First-principles data

We ran PBEsol on Li<sub>3</sub>As (lithium arsenide) (Fm-3m) and found that its unit cell volume is 224.6 Å³, its number of atoms in the cell is 16 and its volume per atom is 14.04 Å³. We ran rVV10 on YCd<sub>4</sub>O<sub>10</sub>B<sub>3</sub> (Cm) and found that its unit cell volume (36 atoms) is 442.8 Å³. We ran MACE-MPA-0 (machine-learned potential) on H<sub>2</sub>CdGeO<sub>4</sub> (Pm) and found that its volume of the unit cell is 75.52 Å³ and its number of formula units Z is 1. When CdNiMg<sub>2</sub> (Fm-3m) is calculated with PBEsol, the cell volume V is 267.3 Å³ and the number of formula units Z is 4. We ran PW91 on cristobalite-like boron phosphate and found that its unit cell volume (12 atoms) is 127.2 Å³ and its volume per atom is 10.60 Å³. When Nb<sub>7</sub>AuS<sub>16</sub> (P2/c) is calculated with r2SCAN+rVV10, the unit cell volume is 942.7 Å³ and the number of atoms in the cell is 48. When CuSrF<sub>5</sub> (C2/c) is calculated with r2SCAN, the unit cell volume is 427.3 Å³ and the number of atoms in the cell is 28. When AgInTe2 (P-4m2) is calculated with PBEsol, the unit cell volume (4 atoms) is 132.1 Å³. When ZnCu<sub>3</sub> (P6<sub>3</sub>/mmc) is calculated with PBEsol, the cell volume V is 94.48 Å³ and the number of formula units Z is 2. When TiIn (Pmma) is calculated with SevenNet-0 (machine-learned potential), the volume of the unit cell is 77.95 Å³ and the number of formula units Z is 2. When Sn<sub>2</sub>AuCu<sub>2</sub>Ag (I4mm) is calculated with PBE, the cell volume is 226.7 Å³ and the number of atoms in the cell is 12. When Ir<sub>2</sub>Ta<sub>2</sub>La (Fmmm) is calculated with OFR2, the unit cell volume is 418.6 Å³, the number of formula units Z is 4 and the volume per atom is 20.93 Å³.